r2SCAN meta-GGA run on Hf2Au2Zn15 intermetallic in R-3m finished: energy above hull = 22 meV/atom, cohesive energy = 2.37 eV/atom, states at Fermi level = 0.23 per eV per atom, unenhanced Sommerfeld coefficient = 10.5 mJ/(mol K²), density = 10.12 g/cm³, formation energy with spin-orbit coupling = -0.176 eV/atom
r2SCAN meta-GGA run on CaRhGa6 intermetallic in P4/mmm finished: energy above hull = 13 meV/atom, cohesive energy = 3.54 eV/atom, states at Fermi level = 0.29 per eV per atom, unenhanced Sommerfeld coefficient = 5.52 mJ/(mol K²), density = 6.31 g/cm³
r²SCAN+rVV10 run on copper mercury gallium selenide (CuHg2GaSe4) in I-4 finished: energy above hull = 10 meV/atom, cohesive energy = 2.83 eV/atom, states at Fermi level = 0.004 per eV per atom, unenhanced Sommerfeld coefficient = 0.072 mJ/(mol K²), density = 7.07 g/cm³, formation energy with spin-orbit coupling = -0.403 eV/atom
r2SCAN meta-GGA run on As3 Pr1 Si1 in Pna2_1 finished: energy above hull = 30 meV/atom, states at Fermi level = 0.07 per eV per atom, unenhanced Sommerfeld coefficient = 0.85 mJ/(mol K²), density = 5.51 g/cm³
r2SCAN meta-GGA run on yttrium nitride (Y6N5) in C2/m finished: energy above hull = 10 meV/atom, cohesive energy = 6.20 eV/atom, states at Fermi level = 0.19 per eV per atom, unenhanced Sommerfeld coefficient = 4.8 mJ/(mol K²), density = 5.61 g/cm³
r2SCAN meta-GGA run on Sc3NiZn2 intermetallic in P4/mmm finished: energy above hull = 3 meV/atom, cohesive energy = 3.70 eV/atom, states at Fermi level = 0.67 per eV per atom, unenhanced Sommerfeld coefficient = 9.48 mJ/(mol K²), density = 5.14 g/cm³
r2SCAN meta-GGA run on Zr5ZnBi3 intermetallic in P6_3/mcm finished: energy above hull = 0.0 meV/atom, cohesive energy = 4.60 eV/atom, states at Fermi level = 0.44 per eV per atom, unenhanced Sommerfeld coefficient = 9.36 mJ/(mol K²), density = 9.58 g/cm³, formation energy with spin-orbit coupling = -0.484 eV/atom
r²SCAN+rVV10 run on cerium bismuth sulfide (Ce6BiS12) in R-3 finished: energy above hull = 64 meV/atom, cohesive energy = 5.40 eV/atom, states at Fermi level = 1.46 per eV per atom, unenhanced Sommerfeld coefficient = 65.2 mJ/(mol K²), density = 4.83 g/cm³, formation energy with spin-orbit coupling = -1.936 eV/atom
r²SCAN+rVV10 run on yttrium bismuth antimonide (Y2BiSb) in I4_1/amd finished: energy above hull = 2 meV/atom, cohesive energy = 4.78 eV/atom, states at Fermi level = 0.11 per eV per atom, unenhanced Sommerfeld coefficient = 1.04 mJ/(mol K²), density = 6.96 g/cm³, formation energy with spin-orbit coupling = -1.263 eV/atom
r2SCAN meta-GGA run on La3Pd3Ag intermetallic in C2/m finished: energy above hull = 46 meV/atom, cohesive energy = 4.56 eV/atom, states at Fermi level = 0.64 per eV per atom, unenhanced Sommerfeld coefficient = 10.64 mJ/(mol K²), density = 8.08 g/cm³
r²SCAN+U run on europium manganese oxide (Eu3MnO6) in R-3 finished: energy above hull = 57 meV/atom, states at Fermi level = 0.83 per eV per atom, unenhanced Sommerfeld coefficient = 19.4 mJ/(mol K²), density = 7.10 g/cm³
r2SCAN meta-GGA run on FeAuSn2 intermetallic in P-3m1 finished: energy above hull = 94 meV/atom, cohesive energy = 3.63 eV/atom, states at Fermi level = 0.41 per eV per atom, unenhanced Sommerfeld coefficient = 3.84 mJ/(mol K²), density = 9.84 g/cm³, formation energy with spin-orbit coupling = 0.011 eV/atom